DFT results

Calculations on PdCuAg4 (space group C2/m) with r²SCAN (remark: metallic, and in good metals electrons carry most of the heat) yield a K/G of 3.73, a longitudinal wave speed cL of 3.98 km/s, a S-wave velocity VS of 1.77 km/s, an average acoustic velocity of 2.00 km/s, a θ_Debye of 236 K and a minimum lattice thermal conductivity of 0.66 W/mK.

Calculations on hole transport in Zr2Ni2GaBi (space group I-42d) with r2SCAN+SOC (remark: The undoped crystal's own electrons and holes change the coefficient by 10 μV/K or more up to 10¹⁹ per cm³ at 600 K and up to 10²⁰ at 900 K, and the second set's often at heavier doping and lower temperature too. Those values, of which some even have their sign reversed, hang on the gap, and on giving electrons and holes the same relaxation time. HSE06 gives these bands a gap of 0.60 eV) yield a maximum power factor per unit relaxation time (PF/τ) at 300 K of 18 ×10¹⁰ W/(m K² s), a maximum power factor per unit relaxation time (PF/τ) at 600 K of 36 ×10¹⁰ W/(m K² s) and a maximum power factor per unit relaxation time (PF/τ) at 900 K of 45 ×10¹⁰ W/(m K² s).